Simulation summary

Task: estimate the DFT (PBEsol) result for B1 InN.
Answer: unit cell volume (8 atoms) 99.93 Å³

Task: estimate the DFT (r2SCAN) result for K2ZnO2 [I4/mmm].
Answer: unit cell volume 200.7 Å³, number of formula units Z 2 and volume per atom 20.07 Å³

Task: estimate the r²SCAN+rVV10 result for TlTh2Te6 [Immm].
Answer: volume of the unit cell (18 atoms) 627.7 Å³

Task: estimate the PET-MAD-S 1.6 (machine-learned potential) result for KLaTi2O6 [Fm-3m].
Answer: unit cell volume (Z = 4) 472.9 Å³

Q: What does DFT (PBEsol) give for Cu4In4TeSe3S4 [P1]?
A: The cell volume V is 366.7 Å³ and the number of formula units Z is 1.

Task: estimate the SCAN result for SrAl2SnO6 [I-42m].
Answer: unit cell volume 205.1 Å³ and number of atoms in the cell 20

Task: estimate the DFT (PBE) result for RbScTi2O6 [I-42m].
Answer: unit cell volume (Z = 2) 231.5 Å³

Task: estimate the DFT (r2SCAN) result for CuInSeS [I212121].
Answer: unit cell volume (Z = 4) 365.3 Å³

Q: What does PET-OMat-S (machine-learned potential) give for LaAu4In [F-43m]?
A: The volume of the conventional unit cell is 522.1 Å³, the number of atoms in the cell is 24 and the volume per atom is 21.75 Å³.

Task: estimate the r²SCAN+rVV10 result for Pb2(HF2)(PF6)F2 [P-1].
Answer: unit cell volume 178.6 Å³, number of atoms in the cell 14 and volume per atom 12.76 Å³

Task: estimate the DFT (PBEsol) result for Ti5AlC2 [P-6m2].
Answer: unit-cell volume (8 atoms) 109.6 Å³

Task: estimate the r²SCAN+rVV10 result for Zn3AuGaS5 [P1].
Answer: cell volume V 399.6 Å³ and number of atoms in the cell 20

Q: What does SevenNet-l3i5 (machine-learned potential) give for PdNi4In [P-6m2]?
A: The unit-cell volume (Z = 1) is 79.55 Å³.

Task: estimate the r²SCAN+U result for ZnCoFe4O8 [F-43m].
Answer: volume of the unit cell (56 atoms) 604.2 Å³

Q: What does DFT (PBEsol) give for BaAg2SiS3Se [Cmm2]?
A: The unit cell volume is 732.9 Å³ and the number of atoms in the cell is 32.

Q: What does DFT (r2SCAN) give for YNiSi3 [Cmmm]?
A: The cell volume V is 325.0 Å³ and the number of formula units Z is 4.